HfPd9Ag2 (space group P4/mmm); r2SCAN; small-sphere absorption in water over the 400–700 nm range 16 μm²/μm³; small-sphere absorption in water over the 700–1350 nm range 4.6 μm²/μm³
Rh4PdPt5 (space group P4/mmm); r2SCAN; small-sphere absorption in water over the 400–700 nm range 8.9 μm²/μm³; small-sphere absorption in water over the 700–1350 nm range 1.7 μm²/μm³